DFT results

At the PBEsol level, chalcopyrite CuGaSe2 (space group I-42d) shows a mean linear thermal expansion coefficient at 300 K of 7.777 10⁻⁶/K, a mean Grüneisen parameter at 300 K of 0.905, a heat capacity at constant pressure at 300 K of 95.00 J/(mol K) and an entropy at 298.15 K of 144.84 J/(mol K). As measured, it has a linear thermal expansion coefficient of 13.1 10⁻⁶/K (chalcopyrite, along a, 300 to 670 K).